Calculated properties

Crystal	Symmetry	Method	Remark	Formation energy from the elements [eV atom⁻¹]
AlLa₂Ge₂	#12	r2SCAN	-	-0.82
ordered Hg₀.₄Cd₀.₆Te	#160	vdW-DF3-opt1	doubtful: it includes the strain energy of another functional's geometry	-0.24